DFT results

[r2SCAN + spin-orbit coupling] cubic TiFeRhAl [#216], holes (remark: The undoped crystal's own electrons and holes change the coefficient by 10 μV/K or more up to 10¹⁹ per cm³ at 600 K and up to 10²⁰ at 900 K, and the second set's often at heavier doping and lower temperature too. Those values hang on the gap, and on giving electrons and holes the same relaxation time. HSE06 gives these bands a gap of 1.28 eV): thermopower at 900 K for a doping level of 1e+18 cm⁻³ = 58 μV/K, thermopower at 900 K for a doping level of 1e+19 cm⁻³ = 85 μV/K, thermopower at 900 K for a doping level of 1e+20 cm⁻³ = 193 μV/K, thermopower at 900 K for a doping level of 1e+21 cm⁻³ = 99 μV/K
[r2SCAN + spin-orbit coupling] CH4CsN3 [Pnma], holes: thermopower at 900 K for a doping level of 1e+18 cm⁻³ = 772 μV/K, thermopower at 900 K for a doping level of 1e+19 cm⁻³ = 573 μV/K, thermopower at 900 K for a doping level of 1e+20 cm⁻³ = 375 μV/K, thermopower at 900 K for a doping level of 1e+21 cm⁻³ = 179 μV/K
[r2SCAN + spin-orbit coupling] AgH3C5O3S [P-1], electrons (remark: The electrons are so heavy that they may hop rather than move in bands, which the calculation assumes): thermopower at 900 K for a doping level of 1e+18 cm⁻³ = -740 μV/K, thermopower at 900 K for a doping level of 1e+19 cm⁻³ = -542 μV/K, thermopower at 900 K for a doping level of 1e+20 cm⁻³ = -342 μV/K, thermopower at 900 K for a doping level of 1e+21 cm⁻³ = -134 μV/K
[r2SCAN + spin-orbit coupling] CdO [Fm-3m], electrons (remark: The undoped crystal's own electrons and holes change the coefficient by 10 μV/K or more up to 10¹⁸ per cm³ at 300 K, up to 10¹⁹ at 600 K and up to 10¹⁹ at 900 K, and the second set's often at heavier doping and lower temperature too. Those values hang on the gap, and on giving electrons and holes the same relaxation time. r2SCAN usually makes a gap too narrow. HSE06 gives these bands a gap of 0.88 eV): thermopower at 900 K for a doping level of 1e+18 cm⁻³ = -2 μV/K, thermopower at 900 K for a doping level of 1e+19 cm⁻³ = -17 μV/K, thermopower at 900 K for a doping level of 1e+20 cm⁻³ = -64 μV/K
[r2SCAN + spin-orbit coupling] CuPt-ordered Ga2AsP [R3m], holes: thermopower at 900 K for a doping level of 1e+18 cm⁻³ = 628 μV/K, thermopower at 900 K for a doping level of 1e+19 cm⁻³ = 431 μV/K, thermopower at 900 K for a doping level of 1e+20 cm⁻³ = 248 μV/K, thermopower at 900 K for a doping level of 1e+21 cm⁻³ = 107 μV/K
[HSE06 + spin-orbit coupling] GaSiTe3 [P-31m], holes: thermopower at 900 K for a doping level of 1e+18 cm⁻³ = -67 μV/K, thermopower at 900 K for a doping level of 1e+19 cm⁻³ = 152 μV/K, thermopower at 900 K for a doping level of 1e+20 cm⁻³ = 256 μV/K, thermopower at 900 K for a doping level of 1e+21 cm⁻³ = 134 μV/K
[r2SCAN + spin-orbit coupling] rhombohedral LaAg3S3 [#148], electron transport: thermopower at 900 K for a doping level of 1e+18 cm⁻³ = -483 μV/K, thermopower at 900 K for a doping level of 1e+19 cm⁻³ = -288 μV/K, thermopower at 900 K for a doping level of 1e+20 cm⁻³ = -121 μV/K
[HSE06 + spin-orbit coupling] L12 LuAl3, holes: thermopower at 900 K for a doping level of 1e+18 cm⁻³ = 1 μV/K, thermopower at 900 K for a doping level of 1e+19 cm⁻³ = 1 μV/K, thermopower at 900 K for a doping level of 1e+20 cm⁻³ = 1 μV/K, thermopower at 900 K for a doping level of 1e+21 cm⁻³ = 0 μV/K